Calculated properties

tetragonal Li1 Pd6 Te1 (I4/mmm)
functional: r2SCAN
theoretical density: 10.48 g cm⁻³
decomposition energy ΔEd (compound minus competing phases): 14 meV/atom
E_coh per atom: 3.86 eV/atom
D(EF): 0.53 per eV per atom

orthorhombic P1 S1 Sc1 (Pnma)
functional: r2SCAN
theoretical density: 3.55 g cm⁻³
E_coh per atom: 5.03 eV/atom
D(EF): 0.01 per eV per atom

rhombohedral N2 Nb3 (R-3c)
functional: r2SCAN
theoretical density: 8.20 g cm⁻³
decomposition energy ΔEd (compound minus competing phases): 34 meV/atom
E_coh per atom: 6.91 eV/atom
D(EF): 0.51 per eV per atom

triclinic Cu2 O6 W1 (P-1)
functional: r2SCAN
theoretical density: 5.76 g cm⁻³
decomposition energy ΔEd (compound minus competing phases): 50 meV/atom
E_coh per atom: 4.97 eV/atom

tetragonal Cd2 Cu1 Ga1 Te4 (I-42m)
functional: r2SCAN+rVV10
theoretical density: 5.90 g cm⁻³
decomposition energy ΔEd (compound minus competing phases): 24 meV/atom
E_coh per atom: 2.87 eV/atom

orthorhombic B6 Hf1 Mg2 (Cmmm)
functional: r2SCAN
theoretical density: 5.59 g cm⁻³
decomposition energy ΔEd (compound minus competing phases): 19 meV/atom
E_coh per atom: 5.68 eV/atom
D(EF): 0.16 per eV per atom

tetragonal Fe2 Nd2 O3 Se2 (I4/mmm)
functional: r2SCAN
theoretical density: 6.65 g cm⁻³
decomposition energy ΔEd (compound minus competing phases): 46 meV/atom

cubic Fe1 Rh1 Sc2 (Fm-3m)
functional: r2SCAN
theoretical density: 6.39 g cm⁻³
E_coh per atom: 4.96 eV/atom